Calculated properties

At the MACE-MPA-0 (machine-learned potential) level, Y$_5$AuCu$_4$ (P4/mmm, No. 123) shows a volume of the unit cell of 218.0 Å³ and a number of atoms in the cell of 10.
According to PBEsol, CaCu$_2$P$_2$ (P-3m1, No. 164) has a volume of the unit cell (5 atoms) of 84.06 Å³ and a volume per atom of 16.81 Å³.
At the r²SCAN+rVV10 level, CsCeGeSe4 (P21) shows a volume of the unit cell of 443.1 Å³ and a number of atoms in the cell of 14.
At the r²SCAN+rVV10 level, Ag$_3$LuTe$_3$ (R-3c, No. 167) shows a volume of the unit cell (hexagonal axes, Z = 6) of 1117 Å³ and a volume per atom of 26.59 Å³.
At the LDA level, rock-salt CaS (Fm-3m) shows a volume of the unit cell (Z = 4) of 173.9 Å³.
According to r²SCAN, BeCd$_2$S$_3$ (P3m1, No. 156) has a volume of the unit cell (12 atoms) of 258.6 Å³.
According to vdW-DF2, ZrMo$_3$V$_2$N$_6$ (P3m1, No. 156) has a volume of the unit cell (12 atoms) of 128.1 Å³.
At the PBEsol level, cesium hexaiodostannate(IV) (Fm-3m, No. 225) shows a volume of the unit cell of 1544 Å³ and a number of formula units Z of 4.
At the r²SCAN level, SrMg$_2$Pt (Cmcm, No. 63) shows a volume of the unit cell (16 atoms) of 398.4 Å³.
According to RPBE, lacunar spinel GaNb$_4$S$_8$ has a volume of the unit cell of 1052 Å³ and a number of atoms in the cell of 52.
At the r²SCAN+rVV10 level, HgTa$_2$S$_4$ (Pmm2, No. 25) shows a volume of the unit cell (7 atoms) of 152.8 Å³.
According to PBE, Sr$_2$TiSnO$_6$ (P4/mmm, No. 123) has a volume of the unit cell (Z = 1) of 130.2 Å³.
According to SevenNet-0 (machine-learned potential), TiTaSb (I4/mmm) has a volume of the unit cell of 236.0 Å³ and a number of atoms in the cell of 12.
At the r²SCAN level, CdGeO3 perovskite (Pnma) shows a volume of the unit cell of 205.4 Å³, a number of atoms in the cell of 20 and a volume per atom of 10.27 Å³.
At the PBEsol level, TiPdGe (P-62m, No. 189) shows a volume of the unit cell of 137.2 Å³ and a number of formula units Z of 3.
According to PBEsol, HfZrSi2O8 (I-4) has a volume of the unit cell of 233.3 Å³ and a number of atoms in the cell of 24.
According to r²SCAN+rVV10, PtAuSe$_3$ (P2/m, No. 10) has a volume of the unit cell of 243.1 Å³ and a number of atoms in the cell of 10.
At the PET-MAD-S 1.6 (machine-learned potential) level, VMoSe$_5$ (I4mm, No. 107) shows a volume of the unit cell of 494.4 Å³, a number of formula units Z of 2 and a volume per atom of 35.31 Å³.
At the PBEsol level, TaNb$_3$V$_4$Al$_4$ (Pmm2, No. 25) shows a volume of the unit cell of 182.5 Å³ and a number of formula units Z of 1.
According to r²SCAN, In$_2$GaAlAs$_4$ (Cm, No. 8) has a volume of the unit cell (16 atoms) of 407.7 Å³.
According to r²SCAN+D3(BJ), BiNbC2 (P63mc) has a volume of the unit cell of 152.7 Å³ and a number of formula units Z of 2.
According to MACE-MPA-0 (machine-learned potential), GeSiO$_4$ (Cmmm, No. 65) has a volume of the unit cell of 106.4 Å³ and a number of atoms in the cell of 12.
According to r²SCAN+rVV10, alphaII-oxovanadium(V) phosphate has a volume of the unit cell (Z = 2) of 153.0 Å³.
At the PBE+U level, MnVF$_5$ (C2/c, No. 15) shows a volume of the unit cell (28 atoms) of 391.7 Å³ and a volume per atom of 13.99 Å³.